Computed values

tetragonal Ag1 B2 Li1 S4 (I-4), +3.38% shear, axes [110] and [001] by GLLB-SC => effective mass of electrons 0.46 mₑ
YB (Cmcm) by DFT-r2SCAN => Drude plasma energy 4.5 eV, ⟨v_F²⟩^(1/2) 0.50 ×10⁶ m/s, Allen–Dynes logarithmically averaged phonon energy 25 meV, ħω̄_2 39 meV, product λ⟨ω²⟩ of electron-phonon coupling strength and mean-square phonon energy 680 meV², λ-weighted median phonon energy 19 meV
AlNS2Cl4 (Pnma) by DFT-HSE06 => theoretical direct band gap 3.05 eV, theoretical electronic band gap E$_g$ with SOC included 3.01 eV
monoclinic thallium iron fluoride TlFeF$_4$ (C2/c) by r2SCAN+U => C$_{11}$ 65.4 GPa, C$_{12}$ 19.3 GPa, C$_{13}$ 34.7 GPa, C$_{22}$ 60.5 GPa, C$_{23}$ 29.8 GPa, C$_{33}$ 47.1 GPa